δ1-MoN; DFT-LDA; unit cell volume (Z = 1): 19.63 Å³
CsTlTcF6 (P42nm); r2SCAN meta-GGA; unit cell volume: 398.9 Å³; number of atoms in the cell: 18; volume per atom: 22.16 Å³